Computed values

At the PBEsol level, SnSi7 (R3, rhombohedral) shows a unit cell volume (hexagonal axes, 24 atoms) of 462.8 Å³.

At the r2SCAN level, KCsCl2 (R-3m, rhombohedral) shows a unit cell volume (hexagonal axes) of 658.2 Å³ and a number of atoms in the cell of 12.

According to PBEsol, MoRb4S4 (P-43m, cubic) has a unit cell volume of 288.2 Å³ and a number of formula units Z of 1.

According to r2SCAN, Sc4GaN5 (R-3m, rhombohedral) has a unit cell volume (hexagonal axes) of 331.6 Å³ and a number of atoms in the cell of 30.

According to PBE+rVV10L, fcc copper has a unit cell volume of 47.24 Å³ and a number of atoms in the cell of 4.

According to r2SCAN, Ta2Se (P4/nmm, tetragonal) has a unit cell volume (Z = 2) of 117.2 Å³.

According to LDA, lithia (Li2O) (Pn-3m, cubic) has a unit cell volume (Z = 2) of 67.68 Å³ and a volume per atom of 11.28 Å³.

At the PBEsol level, Ca4Te3Se (Pm-3m, cubic) shows a unit cell volume of 239.1 Å³ and a number of atoms in the cell of 8.